Computed values

Calculations on Al13Fe9Ge2 (space group C2/m) (u: 7.2, double counting: fixed, bands: r2scan, kelvin: 600) with r2SCAN+DMFT at 600 K with U = 7.2 eV and a fixed double counting yield a magnetic-ion character at the poorer band edge in DMFT, set to 0 if gapless or if a wide band determines the gap of 0.00 %.

Calculations on Ti2MnC2H (space group P4/nmm) (double counting: fixed, bands: r2scan, kelvin: 600) with r2SCAN+DMFT at 600 K with a fixed double counting yield a magnetic-ion character at the poorer band edge in DMFT, set to 0 if gapless or if a wide band determines the gap of 0.00 %.